[r2SCAN+rVV10] K2ThI6 in P-31m: net magnetic moment = 0.00 μB per formula unit
[PBEsol] GaAl4 in Cmcm: total magnetic moment per formula unit = 0.00 μ_B